First-principles data

compound	space group	functional	spin splitting between the valence band edges [eV]	conduction band edge splitting ΔEc between spin channels [eV]
monoclinic Mn2NbV3O12	Pm, monoclinic	r²SCAN+U	1.74	0.22
rhombohedral RbZn2NpCl8	R-3, rhombohedral	r²SCAN+U	0.99	0.81
trigonal AcCr(PO4)2	P-3, trigonal	r²SCAN+U	0.92	0.69
Eu2Cu(SO4)2(TeO3)2	P-1	r²SCAN+U	0.20	2.19
monoclinic Cs4Np3Si4O17	C2/m, monoclinic	r²SCAN+U	0.41	1.41
trigonal BaEuAl4O8	P-31m, trigonal	r²SCAN	4.95	0.15
monoclinic V4OF11	C2, monoclinic	r²SCAN+U	0.34	0.49